Crystal & Symmetry & Case & Functional & Remark & Result & measured \\
\hline
Si$_2$TiW & No. 99 & with the lattice vectors of WMoSi$_2$ & r2SCAN & - & resistivity times mean free path, ρλ (in the basal plane) 8.570 10⁻¹⁶ Ω m²; resistivity times mean free path, ρλ (along c) 24.85 10⁻¹⁶ Ω m² & - \\
normal spinel Zn2SnO4 & Fd-3m & on the lattice of Zn2PbO4 & PBEsol & - & lowest optical phonon at the zone centre (negative if imaginary) 100.5 cm⁻¹ & - \\
FMoNb$_{15}$O$_{40}$ & No. 5 & - & r2SCAN & - & shear modulus 64.6 GPa; Young's modulus 172 GPa; Poisson ratio 0.33; density 4.49 g/cm³; hydrostatic bulk modulus 168 GPa; universal anisotropy index 0.90 & density = 4.52 g/cm³ (X-ray density, X-ray diffraction) \\
AlIn$_6$Sb$_7$ & No. 44 & V$_{In}^{0}$ defect (site 2 of 3), 28 atoms/cell & PBEsol & doubtful & net spin moment of the cell 0.213 μB; largest spin moment on one atom 0.047 μB & - \\
BaCuPaSe$_4$ & No. 11 & - & r²SCAN+rVV10 & - & field gradient Vzz (Ba) -7.68 ×10²¹ V/m²; field gradient's asymmetry (Ba) 0.12; quadrupole coupling size (Ba) 43.8 MHz; highest NQR line (Ba) 22.0 MHz; field gradient Vzz (Cu) 0.86 ×10²¹ V/m²; field gradient's asymmetry (Cu) 0.20 & - \\
Bi$_2$FeO$_6$ & No. 150 & - & r²SCAN+U & - & density 8.14 g/cm³; formation energy with spin-orbit coupling -1.122 eV/atom & - \\
BeHg$_3$STe$_3$ & No. 160 & - & rVV10 & doubtful: it includes the strain energy of another functional's geometry & formation energy -0.07 eV per atom & - \\
Na2Hf(PO4)2 & P-3 & - & r2SCAN & - & distance to the next valence band 0.00 eV & - \\
In$_4$Sc$_4$Y$_5$ & No. 87 & - & r2SCAN & - & states at the Fermi level per eV per atom of its element (Y 4d) 0.66; states at the Fermi level per eV per atom of its element (Sc 3d) 0.94; states at the Fermi level per eV per atom of its element (In 5s) 0.011; states at the Fermi level per eV per atom of its element (In 5p) 0.33 & - \\
orthorhombic perovskite-structured CaZrO$_3$ (001) covered by Pd (111) & - & - & r²SCAN+rVV10 with HSE06 band edges & - & electron barrier 2.52 eV & - \\
orthorhombic FeLuO$_3$ & - & T = 300 K & r²SCAN+U & - & frequency below which heat is carried (50%) 59 cm-1; frequency below which heat is carried (90%) 247 cm-1 & - \\
Sc$_2$Te$_{1.5}$Se$_{1.5}$ & No. 70 & randomly mixed alloy & HSE06 & - & computed band gap 0.86 eV & - \\
(1 0 0)-oriented AsMnPd$_2$ surface & No. 225 & outermost layer half a layer of MnAs, subsurface 2 Pd & r2SCAN & - & outer atoms move out from slab middle (Mn) -0.47 Å; outer atoms move out from slab middle (As) -0.25 Å & - \\
delafossite CuInO2 & R-3m & electrons & HSE06+SOC & - & Seebeck coefficient at 300 K (doping 1e+18 per cm³) -395 μV/K; Seebeck coefficient at 300 K (doping 1e+19 per cm³) -205 μV/K; Seebeck coefficient at 300 K (doping 1e+20 per cm³) -64 μV/K & - \\
BaCuPTeZn & No. 62 & - & HSE06+D3 & - & magnetic moment 0.00 μB per atom & - \\
GeNiY$_2$ & No. 11 & - & r2SCAN & - & magnetic moment 0.00 μB per atom & - \\